Calculated properties

crystal & space group & method & result \\
\hline
NaScPoTe & R-3m & PBEsol & conventional cell volume (hexagonal axes, Z = 6) 700.4 Å³ \\
FeNi2 & Cmmm, no. 65 & EAM (force field) & conventional cell volume (12 atoms) 124.7 Å³ \\
La2RuCu2 & C2/m, no. 12 & r2SCAN & conventional cell volume 454.2 Å³; number of atoms in the cell 20 \\
Cs6AgAuO2 & P-6m2 & TM & conventional cell volume (10 atoms) 369.6 Å³ \\
rock-salt TiC & Fm-3m & MACE-MPA-0 (machine-learned potential) & conventional cell volume 81.32 Å³; number of formula units Z 4; volume per atom 10.17 Å³ \\
Rh3Co4Ni & Pmm2, no. 25 & SevenNet-0 (machine-learned potential) & conventional cell volume 97.86 Å³; number of formula units Z 1 \\
Au3TaTe4 & P-43m & r2SCAN+rVV10 & conventional cell volume 240.6 Å³; number of atoms in the cell 8 \\
Mn2Ni3Au3 & Pmmm & PBEsol & conventional cell volume (Z = 1) 108.3 Å³ \\